{"compound": "Mg4Se5Zn", "space_group": "Cmc2_1", "method": "HSE06", "total spin moment [μB/formula unit]": 0.00}
{"compound": "Co2MgNNi", "space_group": "P4/mmm", "method": "r2SCAN", "remark": "another spin order may be lower", "net magnetic moment [μB per formula unit]": 3.19}
{"compound": "Mg3Pb2", "space_group": "R-3c", "method": "r2SCAN", "magnetic moment [μB/formula unit]": 0.00}
{"compound": "AuEu", "space_group": "Pnma", "method": "r2SCAN", "magnetic moment [μB per formula unit]": 7.2}
{"compound": "CoNiPd4Sn2", "space_group": "Amm2", "method": "PBEsol", "remark": "another spin order may be lower", "total spin moment per formula unit [μB]": 1.29}
{"compound": "CoF3K", "space_group": "P4/mmm", "method": "r2SCAN", "net moment [μB/formula unit]": 0.00}
{"compound": "Ba3O6Ru", "space_group": "P2_1/c", "method": "r2SCAN", "net magnetic moment [μB per formula unit]": 0.00}
{"compound": "BrMn2Sb", "space_group": "P3m1", "method": "TPSS", "magnetic moment [μB/formula unit]": 0.00}
{"compound": "NiBTe3", "space_group": "P-1", "method": "r2SCAN", "magnetic moment [μB/formula unit]": 0.00}
{"compound": "LaThN2Br", "space_group": "C2/m", "method": "r2SCAN+rVV10", "magnetic moment [μB per formula unit]": 0.00}
{"compound": "AcNO2Si", "space_group": "C2", "method": "r2SCAN", "total spin moment per formula unit [μB]": 0.00}
{"compound": "B2 CoFe", "space_group": "Pm-3m", "method": "r2SCAN+rVV10", "total magnetic moment per formula unit [μB]": 4.78}
{"compound": "BaGdIO6", "space_group": "P312", "method": "PBEsol+U", "remark": "another spin order may be lower", "total magnetic moment [μB/formula unit]": 7.00}
{"compound": "Mn2C", "space_group": "I4/mcm", "method": "PBEsol+SOC", "remark": "another spin order may be lower", "net moment [μB/formula unit]": 1.05}
{"compound": "Bi2GeTe4", "space_group": "R-3m", "method": "optB88-vdW", "magnetic moment [μB per formula unit]": 0.00}
{"compound": "KBaPO4", "space_group": "Pnma", "method": "r2SCAN+rVV10", "total magnetic moment per formula unit [μB]": 0.00}